[GGA-PBEsol] α-Ga: phonon-limited resistivity at 300 K = 12.7 μΩ cm; vs experiment: resistivity 13.6 μΩ cm (orthorhombic)
[r²SCAN] LiCu2Al [Fm-3m]: phonon-limited resistivity at 300 K = 4.3 μΩ cm